- LaPtRhGe2 (space group P4/nmm): PBEsol unit cell volume 186.0 Å³, number of atoms in the cell 10, volume per atom 18.60 Å³
- ordered Hf<sub>0.5</sub>Zr<sub>0.5</sub>SnS<sub>4</sub> (space group Cm, no. 8): PET-OMat-S+D3(BJ) (machine-learned potential) unit cell volume (24 atoms) 535.1 Å³